Calculated properties

Li$_8$PuO$_6$ in No. 148 | r²SCAN | lattice vibrational free energy at 50 K 71 meV per atom | lattice vibrational free energy at 100 K 70 meV per atom | lattice vibrational free energy at 200 K 64 meV per atom | lattice vibrational free energy at 298 K 51 meV per atom | lattice vibrational free energy at 600 K -25 meV per atom | lattice vibrational free energy at 1000 K -180 meV per atom
CsCrV$_2$O$_7$ in No. 13 | r²SCAN+U | lattice vibrational free energy at 50 K 73 meV per atom | lattice vibrational free energy at 100 K 71 meV per atom | lattice vibrational free energy at 200 K 61 meV per atom | lattice vibrational free energy at 298 K 45 meV per atom | lattice vibrational free energy at 600 K -40 meV per atom | lattice vibrational free energy at 1000 K -208 meV per atom
Y$_3$Al$_3$Cr$_2$O$_{12}$ in No. 230 | r²SCAN+U | lattice vibrational free energy at 50 K 78 meV per atom | lattice vibrational free energy at 100 K 77 meV per atom | lattice vibrational free energy at 200 K 71 meV per atom | lattice vibrational free energy at 298 K 59 meV per atom | lattice vibrational free energy at 600 K -12 meV per atom | lattice vibrational free energy at 1000 K -161 meV per atom
SrZrTeO$_6$ in No. 163 | r²SCAN | lattice vibrational free energy at 50 K 67 meV per atom | lattice vibrational free energy at 100 K 66 meV per atom | lattice vibrational free energy at 200 K 56 meV per atom | lattice vibrational free energy at 298 K 38 meV per atom | lattice vibrational free energy at 600 K -50 meV per atom | lattice vibrational free energy at 1000 K -222 meV per atom
Mn3Co4Al in I4/mmm | r²SCAN | lattice vibrational free energy at 50 K 45 meV per atom | lattice vibrational free energy at 100 K 44 meV per atom | lattice vibrational free energy at 200 K 34 meV per atom | lattice vibrational free energy at 298 K 14 meV per atom | lattice vibrational free energy at 600 K -87 meV per atom | lattice vibrational free energy at 1000 K -280 meV per atom
BaGeV2O8 in P-3 | r²SCAN | lattice vibrational free energy at 50 K 74 meV per atom | lattice vibrational free energy at 100 K 72 meV per atom | lattice vibrational free energy at 200 K 62 meV per atom | lattice vibrational free energy at 298 K 45 meV per atom | lattice vibrational free energy at 600 K -43 meV per atom | lattice vibrational free energy at 1000 K -213 meV per atom
MgAlO(PO$_4$) in No. 14 | r²SCAN | lattice vibrational free energy at 50 K 96 meV per atom | lattice vibrational free energy at 100 K 95 meV per atom | lattice vibrational free energy at 200 K 89 meV per atom | lattice vibrational free energy at 298 K 78 meV per atom | lattice vibrational free energy at 600 K 12 meV per atom | lattice vibrational free energy at 1000 K -126 meV per atom
C$_6$H$_6$N$_4$S$_2$ in No. 14 | r²SCAN+rVV10 | lattice vibrational free energy at 50 K 189 meV per atom | lattice vibrational free energy at 100 K 188 meV per atom | lattice vibrational free energy at 200 K 181 meV per atom | lattice vibrational free energy at 298 K 171 meV per atom | lattice vibrational free energy at 600 K 118 meV per atom | lattice vibrational free energy at 1000 K 8 meV per atom
ErCuS$_2$ in No. 62 | r²SCAN | lattice vibrational free energy at 50 K 32 meV per atom | lattice vibrational free energy at 100 K 28 meV per atom | lattice vibrational free energy at 200 K 8 meV per atom | lattice vibrational free energy at 298 K -23 meV per atom | lattice vibrational free energy at 600 K -159 meV per atom | lattice vibrational free energy at 1000 K -398 meV per atom
copper gallium telluride in No. 160 | r²SCAN+rVV10 | lattice vibrational free energy at 50 K 23 meV per atom | lattice vibrational free energy at 100 K 16 meV per atom | lattice vibrational free energy at 298 K -47 meV per atom | lattice vibrational free energy at 600 K -205 meV per atom | lattice vibrational free energy at 1000 K -475 meV per atom
perovskite potassium nickel trifluoride | r²SCAN+U | lattice vibrational free energy at 50 K 44 meV per atom | lattice vibrational free energy at 100 K 41 meV per atom | lattice vibrational free energy at 200 K 28 meV per atom | lattice vibrational free energy at 298 K 5 meV per atom | lattice vibrational free energy at 600 K -106 meV per atom | lattice vibrational free energy at 1000 K -312 meV per atom
SiH2 in P21/m | r²SCAN+rVV10 | lattice vibrational free energy at 50 K 157 meV per atom | lattice vibrational free energy at 100 K 155 meV per atom | lattice vibrational free energy at 200 K 147 meV per atom | lattice vibrational free energy at 298 K 135 meV per atom | lattice vibrational free energy at 600 K 73 meV per atom | lattice vibrational free energy at 1000 K -52 meV per atom
Rb$_3$NaTh$_2$S$_6$ in No. 12 | r²SCAN+rVV10 | lattice vibrational free energy at 50 K 27 meV per atom | lattice vibrational free energy at 100 K 22 meV per atom | lattice vibrational free energy at 200 K -1 meV per atom | lattice vibrational free energy at 298 K -34 meV per atom | lattice vibrational free energy at 600 K -180 meV per atom | lattice vibrational free energy at 1000 K -434 meV per atom
YbCo2 in Fd-3m | r²SCAN | lattice vibrational free energy at 50 K 25 meV per atom | lattice vibrational free energy at 100 K 20 meV per atom | lattice vibrational free energy at 200 K -2 meV per atom | lattice vibrational free energy at 298 K -36 meV per atom | lattice vibrational free energy at 600 K -184 meV per atom | lattice vibrational free energy at 1000 K -440 meV per atom
epsilon-bismuth oxide | r²SCAN | lattice vibrational free energy at 50 K 50 meV per atom | lattice vibrational free energy at 100 K 46 meV per atom | lattice vibrational free energy at 200 K 29 meV per atom | lattice vibrational free energy at 298 K 3 meV per atom | lattice vibrational free energy at 600 K -114 meV per atom | lattice vibrational free energy at 1000 K -327 meV per atom
La2N2S in C2/c | r²SCAN | lattice vibrational free energy at 50 K 52 meV per atom | lattice vibrational free energy at 100 K 49 meV per atom | lattice vibrational free energy at 200 K 35 meV per atom | lattice vibrational free energy at 298 K 11 meV per atom | lattice vibrational free energy at 600 K -100 meV per atom | lattice vibrational free energy at 1000 K -303 meV per atom
double perovskite Sr$_2$MgOsO$_6$ | r²SCAN | lattice vibrational free energy at 50 K 60 meV per atom | lattice vibrational free energy at 100 K 58 meV per atom | lattice vibrational free energy at 200 K 46 meV per atom | lattice vibrational free energy at 298 K 27 meV per atom | lattice vibrational free energy at 600 K -69 meV per atom | lattice vibrational free energy at 1000 K -252 meV per atom
Ta5Ga3 in I4/mcm | r²SCAN | lattice vibrational free energy at 50 K 29 meV per atom | lattice vibrational free energy at 100 K 25 meV per atom | lattice vibrational free energy at 200 K 5 meV per atom | lattice vibrational free energy at 298 K -26 meV per atom | lattice vibrational free energy at 600 K -165 meV per atom | lattice vibrational free energy at 1000 K -408 meV per atom
CsK$_2$Yb(PO$_4$)$_2$ in No. 164 | r²SCAN | lattice vibrational free energy at 50 K 72 meV per atom | lattice vibrational free energy at 100 K 69 meV per atom | lattice vibrational free energy at 200 K 55 meV per atom | lattice vibrational free energy at 298 K 34 meV per atom | lattice vibrational free energy at 600 K -67 meV per atom | lattice vibrational free energy at 1000 K -253 meV per atom
kesterite-type copper magnesium tin selenide | r²SCAN | lattice vibrational free energy at 50 K 27 meV per atom | lattice vibrational free energy at 100 K 22 meV per atom | lattice vibrational free energy at 200 K -1 meV per atom | lattice vibrational free energy at 298 K -35 meV per atom | lattice vibrational free energy at 600 K -182 meV per atom | lattice vibrational free energy at 1000 K -437 meV per atom
Sr$_3$CoIrO$_6$ in No. 15 | r²SCAN+U | lattice vibrational free energy at 50 K 53 meV per atom | lattice vibrational free energy at 100 K 51 meV per atom | lattice vibrational free energy at 200 K 39 meV per atom | lattice vibrational free energy at 298 K 18 meV per atom | lattice vibrational free energy at 600 K -84 meV per atom | lattice vibrational free energy at 1000 K -276 meV per atom
HfBeSi in No. 194 | r²SCAN | lattice vibrational free energy at 50 K 64 meV per atom | lattice vibrational free energy at 100 K 63 meV per atom | lattice vibrational free energy at 200 K 53 meV per atom | lattice vibrational free energy at 298 K 35 meV per atom | lattice vibrational free energy at 600 K -55 meV per atom | lattice vibrational free energy at 1000 K -230 meV per atom
cesium manganese bromide in No. 194 | r²SCAN+U+rVV10 | lattice vibrational free energy at 50 K 16 meV per atom | lattice vibrational free energy at 100 K 7 meV per atom | lattice vibrational free energy at 200 K -25 meV per atom | lattice vibrational free energy at 298 K -69 meV per atom | lattice vibrational free energy at 600 K -249 meV per atom | lattice vibrational free energy at 1000 K -548 meV per atom
Lu$_2$GeO$_5$ in No. 15 | r²SCAN | lattice vibrational free energy at 50 K 65 meV per atom | lattice vibrational free energy at 100 K 63 meV per atom | lattice vibrational free energy at 200 K 52 meV per atom | lattice vibrational free energy at 298 K 33 meV per atom | lattice vibrational free energy at 600 K -60 meV per atom | lattice vibrational free energy at 1000 K -239 meV per atom